First-principles data

(Co0.25Rh0.75)2MnSn in Fm-3m, random-alloy phase; r2SCAN; mean abs. μ_spin in Co spheres 1.49 μ_B; mean abs. μ_spin in Rh spheres 0.39 μ_B; mean abs. μ_spin in Mn spheres 3.86 μ_B